Compound	Symmetry	Method	Width of the Fermi-level window between the doping limits [eV]
BaSrSmGaS5	Ima2	derived from HSE06, and from the study of doping limits (r2SCAN, against HSE06's band edges)	1.12